First-principles data

* CuGa₄IrY₂ in Amm2, #38: DFT-r2SCAN EFG tensor eigenvalue Vzz for Cu 2.85 ×10²¹ V/m², quadrupole asymmetry parameter for copper 0.28, absolute value of eQV_zz/h at the copper nucleus 15.2 MHz, highest ν_NQR(Cu) 7.69 MHz
* Ba₂InZn₆ in P-3m1, #164: DFT-r2SCAN EFG tensor eigenvalue Vzz for Ba -2.36 ×10²¹ V/m², quadrupole asymmetry parameter for barium 0.00, absolute value of eQV_zz/h at the barium nucleus 13.5 MHz, highest ν_NQR(Ba) 6.73 MHz, EFG tensor eigenvalue Vzz for Zn -2.03 ×10²¹ V/m², quadrupole asymmetry parameter for zinc 0.09
* KSe₃YZn in Cmcm, #63: r2SCAN+rVV10 EFG tensor eigenvalue Vzz for Zn -3.68 ×10²¹ V/m², quadrupole asymmetry parameter for zinc 0.36, absolute value of eQV_zz/h at the zinc nucleus 10.8 MHz, highest ν_NQR(Zn) 3.18 MHz
* Ni3SiB in C2/m: DFT-r2SCAN EFG tensor eigenvalue Vzz for Si -2.99 ×10²¹ V/m², quadrupole asymmetry parameter for silicon 0.95, EFG tensor eigenvalue Vzz for B 0.28 ×10²¹ V/m², quadrupole asymmetry parameter for boron 0.28, absolute value of eQV_zz/h at the boron nucleus 0.273 MHz, highest ν_NQR(B) 0.138 MHz
* Cd₂GaPd in P6₃/mmc, #194: DFT-r2SCAN EFG tensor eigenvalue Vzz for Pd -1.48 ×10²¹ V/m², quadrupole asymmetry parameter for palladium 0.00, absolute value of eQV_zz/h at the palladium nucleus 23.6 MHz, highest ν_NQR(Pd) 7.07 MHz, EFG tensor eigenvalue Vzz for Cd -2.81 ×10²¹ V/m², quadrupole asymmetry parameter for cadmium 0.00
* ZnSiAsP in Cc: DFT-r2SCAN EFG tensor eigenvalue Vzz for As -14.3 ×10²¹ V/m², quadrupole asymmetry parameter for arsenic 0.77, absolute value of eQV_zz/h at the arsenic nucleus 108 MHz, highest ν_NQR(As) 59.0 MHz, EFG tensor eigenvalue Vzz for P -5.33 ×10²¹ V/m², quadrupole asymmetry parameter for phosphorus 0.92
* MoO₆Sr₂V in Pmmm, #47: r2SCAN+U EFG tensor eigenvalue Vzz for Sr -2.09 ×10²¹ V/m², quadrupole asymmetry parameter for strontium 0.58, absolute value of eQV_zz/h at the strontium nucleus 15.4 MHz, highest ν_NQR(Sr) 2.50 MHz
* Cu₃NiS₁₆Ti₈ in R3m, #160: DFT-r2SCAN EFG tensor eigenvalue Vzz for Ni 0.03 ×10²¹ V/m²